Computed values

Crystal; Space group; Method; Surface energy σ [J/m^2]
cubic AcN (210); #225; r2SCAN; 0.75